Simulation summary

formula	space group	functional	remark	result
Bi₂MgRhO₆	P2₁/c, #14	r²SCAN	-	C44 79.1 GPa; C55 66.3 GPa; C66 60.7 GPa; C15 -18.6 GPa; C25 -14.3 GPa; C35 -7.9 GPa
potassium tetraiodoaurate	P2₁/c, #14	r2SCAN+rVV10	-	C46 0.8 GPa
Zn13Ga3	Amm2	r²SCAN	elastically unstable	C11 241 GPa; C12 33.8 GPa; C13 39.2 GPa; C22 96.6 GPa; C23 64.4 GPa; C33 51.0 GPa
Sr4(CN2)N2	Pnma	r²SCAN	-	C44 17.2 GPa; C55 21.2 GPa; C66 17.2 GPa
Ba₃AlSn₃	C2/m, #12	r²SCAN	-	C11 49.6 GPa; C12 18.3 GPa; C13 14.8 GPa; C22 51.8 GPa; C23 18.9 GPa; C33 74.0 GPa
tetrathallium mercury hexaiodide	P4/mnc, #128	r2SCAN+rVV10	-	C11 29.0 GPa; C12 12.5 GPa; C13 16.2 GPa; C33 33.0 GPa; C44 13.0 GPa; C66 11.7 GPa
lizardite-1T (Mg₃Si₂O₅(OH)₄)	-	r2SCAN+rVV10 and r2SCAN	-	C11 240 GPa; C12 86.8 GPa; C13 17.8 GPa; C33 91.6 GPa; C44 10.5 GPa; C15 -2.0 GPa
Sr₆Nb₇O₂₁	R3̄, #148	r²SCAN	-	C11 320 GPa; C12 120 GPa; C13 142 GPa; C33 300 GPa; C44 123 GPa; C14 17.3 GPa